Calculated properties

According to r2SCAN meta-GGA, LaCuGaAl2 (Imm2) has a reflectance (450 nm) of 54 %, a reflectance (550 nm) of 59 %, a reflectance (633 nm) of 59 % and a reflectance (650 nm) of 59 %. At the r2SCAN meta-GGA level, Ca₂ScOsO₆ (P2₁/c, monoclinic) (at a temperature of 600 K) shows a lattice thermal conductivity within one 100 nm grain (a) of 2.7 W/(m K), a lattice thermal conductivity within one 100 nm grain (b) of 2.8 W/(m K) and a lattice thermal conductivity within one 100 nm grain (c) of 2.8 W/(m K). According to r2SCAN meta-GGA, Ca3ZnON2 (P4/mmm) (at 300 K) has a frequency below which heat is carried in 100 nm grains (50%) of 117 cm-1 and a frequency below which heat is carried in 100 nm grains (90%) of 320 cm-1. According to r2SCAN meta-GGA, Hf3Co8Pd (R3m) has a log moment slope with log volume of 1.12 and a hydrostatic bulk modulus of 180 GPa. According to r2SCAN+rVV10, P3̄m1 SnSe₂ (0001)/R3m MoS₂ (0001) has a work of separation of 0.28 J/m², a shortest distance across of 3.46 Å and an interface dipole of -0.08 eV. At the r2SCAN meta-GGA level, YNb2O5N (P1) shows a mean Bader basin volume (Y) of 12.1 Å³, a mean Bader basin volume (Nb) of 9.5 Å³, a mean Bader basin volume (O) of 13.0 Å³ and a mean Bader basin volume (N) of 14.2 Å³. According to r2SCAN meta-GGA, In₄Ga₂Bi (Cmmm, orthorhombic) has a resistivity times mean free path along worst axis of 13.6 ×10⁻¹⁶ Ω m². According to r2SCAN meta-GGA, the (110) surface of SbP2O6 (Cmcm) (ending in O over P) has a tensile surface stress averaged over directions of -0.5 N/m.